Hf2Ti3N5 (Immm, orthorhombic) by PET-OMAD-S (machine-learned potential) => cell volume 204.2 Å³, number of formula units Z 2
sinoite (disilicon dinitride oxide) by DFT (LDA) => unit-cell volume 231.0 Å³, number of atoms in the cell 20, volume per atom 11.55 Å³
SrCu2O2 (I4_1/amd, tetragonal) by PET-OMat-S (machine-learned potential) => cell volume (20 atoms) 300.0 Å³
ZrS4 (P4/nbm, tetragonal) by HSEsol => volume of the conventional unit cell 202.3 Å³, number of atoms in the cell 10
Pd5Ga4O16 (C2/m, monoclinic) by DFT (r2SCAN) => unit cell volume 668.0 Å³, number of atoms in the cell 50, volume per atom 13.36 Å³
VZr2Se6 (P-31m, trigonal) by BEEF-vdW => unit-cell volume 232.9 Å³, number of formula units Z 1
RbAuC2 (P4_2/mmc, tetragonal) by MS1 => conventional cell volume 223.9 Å³, number of formula units Z 2
MgS (magnesium sulphide) (P6_3mc, hexagonal) by SevenNet-l3i5+D3(BJ) (machine-learned potential) => conventional cell volume 267.8 Å³, number of formula units Z 6